{"compound": "Rb2AuSb", "space_group": "Cmcm, orthorhombic", "system": "temperature: 300", "method": "self-consistent phonons (a learned potential corrected by r²SCAN+rVV10, on DFT's structure as the potential relaxed it when warm)", "minimum static SCPH frequency in the supercell at room temperature with a machine-learned potential corrected to r2SCAN [cm^-1]": 12, "lowest static phonon frequency among unit-cell-doubling modes at room temperature from SCPH using an r²SCAN-corrected interatomic potential [cm^-1]": 21, "static frequency of the lowest Γ-point optical phonon at room temperature from SCPH with an r2SCAN-corrected potential [cm^-1]": 32, "degree of anharmonicity at room temperature (SCPH, machine-learned potential corrected to r2SCAN+rVV10)": 0.28, "vibrational free energy at room temperature from SCPH with an r2SCAN-corrected potential [meV atom⁻¹]": -90.4, "SCPH vibrational entropy S_vib at room temperature (r2SCAN-corrected potential) [J/(mol K)]": 216.4}